Simulation summary

Q: What does r2SCAN+rVV10 give for ZnSnSiO5 (space group P1)?
A: The magnetic moment is 0.0 μB per atom.

Task: estimate the evGW0@PBEsol result for Ca3SbBr2Cl (space group P4/mmm).
Answer: calculated band gap 3.6 eV

Task: estimate the PET-MAD-S 1.6 (machine-learned potential) result for Sr2GeTe2F2 (space group P-4m2).
Answer: lowest optical phonon at the zone centre (negative if imaginary) 32.37 cm⁻¹

Task: estimate the DD-r2SCANH result for wurtzite ZnO (space group P63mc) (applied [1-100]–[11-20] shear of +1.5%).
Answer: calculated smallest direct gap 3.252 eV
In the lab, unstrained ZnO (wurtzite, P63mc) shows a band gap of 3.37 eV (bulk).